{"compound": "CdAs2", "space_group": "P4_12_12", "system": "temperature: 300, bands: hse06, doping: 20", "method": "Boltzmann transport with scattering in proportion to the density of states (r2SCAN's bands fitted to HSE06's, with spin-orbit coupling)", "Seebeck coefficient α with DOS-proportional scattering at an n-type carrier density of 10²⁰ cm⁻³ and 300 K [μV/K]": 53, "Seebeck coefficient at 300 K and a hole concentration of 10²⁰ cm⁻³ (scattering rate proportional to the DOS) [μV/K]": 129}